Within PBEsol+DMFT, Sc3MnNi2 (P4/mmm) is found to have a maximum dynamically screened moment of a d shell in the paramagnetic state of 3.306 μB and a largest instantaneous d-shell magnetic moment of 3.506 μB.
Within PBEsol+DMFT, monoclinic Au2MnF6 (C2/m) is found to have a maximum dynamically screened moment of a d shell in the paramagnetic state of 3.813 μB and a largest instantaneous d-shell magnetic moment of 3.886 μB.
As substituting for Ge in Cu2Sb-type MnAlGe (P4/nmm) (1 in 8) was studied in PBEsol+DMFT, where its maximum dynamically screened moment of a d shell in the paramagnetic state equals 1.702 μB and its largest instantaneous d-shell magnetic moment equals 2.440 μB.
Within PBEsol+DMFT, monoclinic VMoSi3Ge (Cm) (ε_biax = +1.5% in the (100) plane) is found to have a maximum dynamically screened moment of a d shell in the paramagnetic state of 0.228 μB, a largest instantaneous d-shell magnetic moment of 1.849 μB and a quasiparticle mass enhancement of 1.198.
rhombohedral ZnMn2CrO6 (R3) (ε_biax = -0.75% in the (0001) plane) was studied in PBEsol+DMFT, where its maximum dynamically screened moment of a d shell in the paramagnetic state equals 3.770 μB and its largest instantaneous d-shell magnetic moment equals 3.876 μB.
Within PBEsol+DMFT, rhombohedral Ti2HfVN4 (R3m) (ε_biax = -3% in the (0001) plane) is found to have a maximum dynamically screened moment of a d shell in the paramagnetic state of 1.088 μB, a largest instantaneous d-shell magnetic moment of 2.058 μB and a quasiparticle mass enhancement of 1.871.
Within PBEsol+DMFT, tetragonal HfIrFeB2 (I-4m2) is found to have a maximum dynamically screened moment of a d shell in the paramagnetic state of 0.462 μB, a largest instantaneous d-shell magnetic moment of 1.795 μB and a quasiparticle mass enhancement of 1.376.
Within PBEsol+DMFT, tetragonal ZrRuAg2 (P4/mmm) is found to have a maximum dynamically screened moment of a d shell in the paramagnetic state of 0.019 μB, a largest instantaneous d-shell magnetic moment of 1.464 μB and a quasiparticle mass enhancement of 1.033.
tetragonal Fe5B2Si (I4/mcm) was studied in PBEsol+DMFT, where its maximum dynamically screened moment of a d shell in the paramagnetic state equals 0.953 μB, its largest instantaneous d-shell magnetic moment equals 1.940 μB and its quasiparticle mass enhancement equals 2.274.
orthorhombic MnCo2Zn3 (Cmmm) (ε_biax = +1% in the (001) plane) was studied in PBEsol+DMFT, where its maximum dynamically screened moment of a d shell in the paramagnetic state equals 3.138 μB and its largest instantaneous d-shell magnetic moment equals 3.337 μB.
Within PBEsol+DMFT, rhombohedral InCrO2 (R-3m) is found to have a maximum dynamically screened moment of a d shell in the paramagnetic state of 2.924 μB and a largest instantaneous d-shell magnetic moment of 3.066 μB.
Within PBEsol+DMFT, CrTi3C2N2 (P-6m2) (on the lattice of CrMo3C2N2) is found to have a maximum dynamically screened moment of a d shell in the paramagnetic state of 0.667 μB, a largest instantaneous d-shell magnetic moment of 1.972 μB and a quasiparticle mass enhancement of 1.417.
monoclinic Mn4SnO8 (C2/m) was studied in PBEsol+DMFT (remark: not the ground state), where its maximum dynamically screened moment of a d shell in the paramagnetic state equals 3.910 μB and its largest instantaneous d-shell magnetic moment equals 3.991 μB.
Within PBEsol+DMFT, orthorhombic ZrV2C (Cmcm) is found to have a maximum dynamically screened moment of a d shell in the paramagnetic state of 0.225 μB, a largest instantaneous d-shell magnetic moment of 1.832 μB and a quasiparticle mass enhancement of 1.244.
tetragonal Cr2Au3Cu (P4/mmm) was studied in PBEsol+DMFT (remark: not the ground state), where its maximum dynamically screened moment of a d shell in the paramagnetic state equals 4.318 μB and its largest instantaneous d-shell magnetic moment equals 4.405 μB.
Within PBEsol+DMFT, Hf4Ti2SiGe3 (Amm2) is found to have a maximum dynamically screened moment of a d shell in the paramagnetic state of 0.347 μB, a largest instantaneous d-shell magnetic moment of 1.649 μB and a quasiparticle mass enhancement of 1.180.
Within PBEsol+DMFT, hexagonal IrRh (P-6m2) is found to have a maximum dynamically screened moment of a d shell in the paramagnetic state of 0.138 μB, a largest instantaneous d-shell magnetic moment of 1.317 μB and a quasiparticle mass enhancement of 1.120.
tetragonal Mn3Co4Ga (P4/mmm) was studied in PBEsol+DMFT, where its maximum dynamically screened moment of a d shell in the paramagnetic state equals 3.212 μB and its largest instantaneous d-shell magnetic moment equals 3.444 μB.
Within PBEsol+DMFT, trigonal MgCdMo2N4 (P-3m1) (with the lattice vectors of MgZnMo2N4) is found to have a maximum dynamically screened moment of a d shell in the paramagnetic state of 0.051 μB and a largest instantaneous d-shell magnetic moment of 1.650 μB.
Within PBEsol+DMFT, tetragonal HfMn3P2 (I4mm) (with the lattice vectors of HfTi3P2) is found to have a maximum dynamically screened moment of a d shell in the paramagnetic state of 3.446 μB and a largest instantaneous d-shell magnetic moment of 3.619 μB.
Pd (Fm-3m) (-1.6% biaxial strain in the (110) plane) was studied in PBEsol+DMFT, where its maximum dynamically screened moment of a d shell in the paramagnetic state equals 0.128 μB, its largest instantaneous d-shell magnetic moment equals 0.733 μB and its quasiparticle mass enhancement equals 1.275.
tetragonal NbPt3 (P4/mmm) was studied in PBEsol+DMFT, where its maximum dynamically screened moment of a d shell in the paramagnetic state equals 0.093 μB, its largest instantaneous d-shell magnetic moment equals 1.710 μB and its quasiparticle mass enhancement equals 1.031.
Within PBEsol+DMFT, a cobalt atom occupying a nickel lattice site (Co_Ni) in orthorhombic ZrNiInSe3 (Cmcm) (substitution level 1/6) is found to have a maximum dynamically screened moment of a d shell in the paramagnetic state of 1.797 μB and a largest instantaneous d-shell magnetic moment of 1.985 μB.
tetragonal Hf2MnRh (P4/mmm) ([110] axis strained uniaxially by -1.6%) was studied in PBEsol+DMFT, where its maximum dynamically screened moment of a d shell in the paramagnetic state equals 0.151 μB, its largest instantaneous d-shell magnetic moment equals 1.742 μB and its quasiparticle mass enhancement equals 1.135.
Within PBEsol+DMFT, monoclinic Ni2CuAl4 (C2/m) is found to have a maximum dynamically screened moment of a d shell in the paramagnetic state of 0.003 μB, a largest instantaneous d-shell magnetic moment of 0.929 μB and a quasiparticle mass enhancement of 1.107.
Pd substituting for Cu in delafossite CuInO2 (R-3m) (1 in 7) was studied in PBEsol+DMFT, where its maximum dynamically screened moment of a d shell in the paramagnetic state equals 0.616 μB and its largest instantaneous d-shell magnetic moment equals 0.878 μB.
Within PBEsol+DMFT, monoclinic Pd3PtNi6 (Pm) (Pm atomic arrangement with 18% mixed pairs) (remark: doubtful: differences from other cells or methods may come from unequal k-meshes, smearings or other settings) is found to have a maximum dynamically screened moment of a d shell in the paramagnetic state of 0.605 μB and a quasiparticle mass enhancement of 2.497.
monoclinic SrTiF5 (C2/c) was studied in PBEsol+DMFT, where its maximum dynamically screened moment of a d shell in the paramagnetic state equals 0.987 μB and its largest instantaneous d-shell magnetic moment equals 1.216 μB.
tetragonal RuSi2 (P4/mmm) was studied in PBEsol+DMFT, where its maximum dynamically screened moment of a d shell in the paramagnetic state equals 0.000 μB, its largest instantaneous d-shell magnetic moment equals 1.391 μB and its quasiparticle mass enhancement equals 1.078.
Within PBEsol+DMFT, a (110)-oriented film of K2CuO2 (film thickness ~11 Å, plane indexed on the ordered lattice, Hg replacing the outermost Cu atoms) is found to have a maximum dynamically screened moment of a d shell in the paramagnetic state of 0.827 μB and a largest instantaneous d-shell magnetic moment of 0.979 μB.
Within PBEsol+DMFT, Pt4Ni5 (I4/m) is found to have a maximum dynamically screened moment of a d shell in the paramagnetic state of 0.643 μB and a largest instantaneous d-shell magnetic moment of 1.059 μB.
Within PBEsol+DMFT, trigonal Ti6C (P-31m) (with the lattice vectors of Hf6C) is found to have a maximum dynamically screened moment of a d shell in the paramagnetic state of 0.215 μB, a largest instantaneous d-shell magnetic moment of 1.665 μB and a quasiparticle mass enhancement of 1.274.